When Au on Y's site in amorphous Y2O3 is calculated with HSE (remark: this method missed its lab check; a learned potential made the glass; only 3 of 6 sites gave a value), the SD of vertical charge transition level from E_VBM across defect sites (q: +1 → 0) is 0.30 eV.